First-principles data

Bi₃SbTe₆ (No. 166) was studied in r²SCAN+rVV10, where its net magnetic moment equals 0.00 μB/formula unit.
Within r²SCAN+U, Mg₂MnO₄ (No. 65) is found to have a net magnetic moment of 0.00 μB/formula unit.
CrF₆Sr (No. 166) was studied in LDA+SOC (remark: another spin order may be lower), where its net magnetic moment equals 2.00 μB/formula unit.
Within r2SCAN, GeN₂Zn (No. 112) is found to have a net magnetic moment of 0.00 μB/formula unit.
Within r2SCAN, AlInIr₄Mn₂ (No. 123) (remark: another spin order may be lower) is found to have a net magnetic moment of 8.29 μB/formula unit.
Within r2SCAN, VCu (P21/m) is found to have a net magnetic moment of 0.00 μB/formula unit.
BiCu₂KO₄ (No. 123) was studied in r²SCAN+rVV10, where its net magnetic moment equals 0.00 μB/formula unit.
Within r2SCAN, As₂Mn₂Pb (No. 139) is found to have a net magnetic moment of 0.00 μB/formula unit.
Within r²SCAN+rVV10, CuSe₄VZn (No. 82) is found to have a net magnetic moment of 0.00 μB/formula unit.
Ti3VCo4 (P4/mmm) was studied in r2SCAN (remark: doubtful: the run may have ended in a false, metastable or unconverged electronic or spin state), where its net magnetic moment equals 3.23 μB/formula unit.
Within rev-vdW-DF2, MoSeTe (No. 159) is found to have a net magnetic moment of 0.00 μB/formula unit.
Within r2SCAN, NbVO4F2 (P21/c) is found to have a net magnetic moment of 0.00 μB/formula unit.
Within r2SCAN, KHfTi2N4 (R3m) is found to have a net magnetic moment of 0.00 μB/formula unit.
CsI₄Mo (No. 12) was studied in r²SCAN+rVV10, where its net magnetic moment equals 0.00 μB/formula unit.
Within LDA, CaMgO₆Ru₂ (No. 149) (remark: not the ground state) is found to have a net magnetic moment of 0.00 μB/formula unit.
Within r2SCAN, CCd₂Cr₂ (No. 164) is found to have a net magnetic moment of 0.00 μB/formula unit.
K₆MgO₂₄P₆Ta₂ (No. 143) was studied in r²SCAN+rVV10, where its net magnetic moment equals 0.00 μB/formula unit.
La₃MoO₆ (No. 148) was studied in r²SCAN+U (remark: the magnetic order is undecided), where its net magnetic moment equals 0.00 μB/formula unit.
HfMoSb₄ (No. 8) was studied in r2SCAN, where its net magnetic moment equals 0.00 μB/formula unit.
CrTiO5 (Cmc21) was studied in r²SCAN+rVV10, where its net magnetic moment equals 0.00 μB/formula unit.
Li3Mg2OsO6 (C2/m) was studied in r2SCAN, where its net magnetic moment equals 0.00 μB/formula unit.
ScAlZrSe5 (Pm) was studied in r²SCAN+rVV10, where its net magnetic moment equals 0.00 μB/formula unit.
Within r²SCAN+rVV10, PbCl2-type BaBrCl (No. 62) is found to have a net magnetic moment of 0.00 μB/formula unit.
Within LDA, CrIr₂Rh (No. 119) (remark: another spin order may be lower) is found to have a net magnetic moment of 1.11 μB/formula unit.